Within r2SCAN+rVV10, BeCd4Te5 (No. 82) (T/K = 300) is found to have a 50% quantile of the κ_L-weighted phonon frequency distribution for a 100 nm grain size of 29 1/cm and a 90% quantile of the κ_L-weighted phonon frequency distribution for a 100 nm grain size of 84 1/cm.

vanadium oxymonochloride (No. 59) (T/K = 300) was studied in r2SCAN+U+rVV10, where its 50% quantile of the κ_L-weighted phonon frequency distribution for a 100 nm grain size equals 135 1/cm and its 90% quantile of the κ_L-weighted phonon frequency distribution for a 100 nm grain size equals 402 1/cm.

Within DFT (r2SCAN), Gd2OS2 (P21/c) (at 300 K) is found to have a 50% quantile of the κ_L-weighted phonon frequency distribution for a 100 nm grain size of 54 1/cm and a 90% quantile of the κ_L-weighted phonon frequency distribution for a 100 nm grain size of 155 1/cm.

Within DFT (r2SCAN), CaCoOS (No. 186) (T/K = 600) is found to have a 50% quantile of the κ_L-weighted phonon frequency distribution for a 100 nm grain size of 97 1/cm and a 90% quantile of the κ_L-weighted phonon frequency distribution for a 100 nm grain size of 213 1/cm.

Ba4O10Ti3 (No. 42) (T/K = 300) was studied in DFT (r2SCAN), where its 50% quantile of the κ_L-weighted phonon frequency distribution for a 100 nm grain size equals 71 1/cm and its 90% quantile of the κ_L-weighted phonon frequency distribution for a 100 nm grain size equals 338 1/cm.

Ba6STe5 (No. 12) (T/K = 600) was studied in r2SCAN+rVV10, where its 50% quantile of the κ_L-weighted phonon frequency distribution for a 100 nm grain size equals 40 1/cm and its 90% quantile of the κ_L-weighted phonon frequency distribution for a 100 nm grain size equals 80 1/cm.

Within DFT (r2SCAN), ZnSeO4·H2O (C2/c) (at 300 K) is found to have a 50% quantile of the κ_L-weighted phonon frequency distribution for a 100 nm grain size of 61 1/cm.

La2ZnFeO6 (R-3) (at 300 K) was studied in r2SCAN+U, where its 50% quantile of the κ_L-weighted phonon frequency distribution for a 100 nm grain size equals 198 1/cm and its 90% quantile of the κ_L-weighted phonon frequency distribution for a 100 nm grain size equals 457 1/cm.